First-principles data

When LaYNi₂ (Pmc2₁) is calculated with DFT (r2SCAN), the Fermi-level density of states is 0.66 per eV per atom.

We ran DFT (r2SCAN) on Ta5Al4 (P63/mcm) and found that its Fermi-level density of states is 0.33 per eV per atom.